First-principles data

* monoclinic BaSrZnCl₆ (P2₁, No. 4): r2SCAN+U, scaled to measurement Mn²⁺ luminescence energy from r2SCAN+U 1.82 eV